Calculated properties

formula, symmetry, method, result
ordered Mg0.25Hg0.5Zn0.25Se, Pmm2, MACE-MPA-0 (machine-learned potential), cell volume V (8 atoms) 224.9 Å³; volume per atom 28.12 Å³
Zn2BeO3, Imm2, r²SCAN, cell volume V 118.8 Å³; number of formula units Z 2
Sc4ZrAl, Cmmm, r²SCAN, cell volume V (12 atoms) 270.2 Å³; volume per atom 22.52 Å³
Zr3Pt4Ge4, Immm, r²SCAN, cell volume V (22 atoms) 378.6 Å³; volume per atom 17.21 Å³
LaCoGe3, I4mm, r²SCAN, cell volume V (10 atoms) 186.9 Å³; volume per atom 18.69 Å³
BaPbZrNbO6, F-43m, GGA-PBEsol, cell volume V 555.9 Å³; number of atoms in the cell 40; volume per atom 13.90 Å³
ZrPt4In, Cmcm, r²SCAN, cell volume V 425.5 Å³; number of atoms in the cell 24
Ba2Zn2GePb, Amm2, r2SCAN+rVV10, cell volume V 357.7 Å³; number of formula units Z 2
Rb2Ni3S4, Fmmm, GGA-PBEsol, cell volume V 778.9 Å³; number of formula units Z 4
Pt3Ag2Cu2, C2/m, r²SCAN, cell volume V 207.0 Å³; number of formula units Z 2
SrPd2In, Pmmn, SevenNet-l3i5 (machine-learned potential), cell volume V (Z = 2) 191.7 Å³
ScAlO3 perovskite, Pnma, GGA-PBEsol, cell volume V 185.5 Å³; number of atoms in the cell 20; volume per atom 9.277 Å³
PtSnTe, P2_13, r²SCAN, cell volume V (Z = 4) 280.3 Å³
Sc2TiNiIr2Al3, Amm2, r²SCAN, cell volume V 284.6 Å³; number of formula units Z 2
ordered Cs0.5Rb0.5HBr2, I422, PBEsol+D3, cell volume V (16 atoms) 504.0 Å³; volume per atom 31.50 Å³
BaLaCd10, Pmmm, PET-MAD-S 1.6 (machine-learned potential), cell volume V (Z = 1) 306.6 Å³; volume per atom 25.55 Å³
double perovskite strontium yttrium niobate, -, r²SCAN, cell volume V (20 atoms) 281.8 Å³
A15 Mo3Ga, -, r²SCAN, cell volume V 120.5 Å³; number of formula units Z 2; volume per atom 15.06 Å³
SrPtBe2Si, I4mm, GGA-PBEsol, cell volume V (Z = 2) 161.4 Å³
Li3VO4 (trilithium vanadate), I-42m, GGA-PBEsol, cell volume V 168.3 Å³; number of formula units Z 2
MgCd3Hg2Se6, P3m1, AM05, cell volume V (Z = 1) 341.7 Å³
Ta24W7Ge, Fm-3m, r²SCAN, cell volume V (128 atoms) 2218 Å³
Hf4Fe4Ir2Rh2Al3In, Fmm2, N12, cell volume V 927.8 Å³; number of formula units Z 4
BaPdP, P6_3/mmc, GGA-PBEsol, cell volume V (Z = 2) 140.9 Å³